Simulation summary

GLLB-SC predicts that O3-sodium cobalt oxide (under an applied pressure of 7.5 GPa) has a calculated band-gap energy of 2.56 eV.